{"formula": "LiPb2F5", "sg": "C2/m", "xc": "r2SCAN", "unit cell volume (32 atoms) [Å³]": 482.2}
{"formula": "orthorhombic CuSbSe", "sg": "#31", "xc": "r2SCAN", "cell volume (Z = 2) [Å³]": 128.2}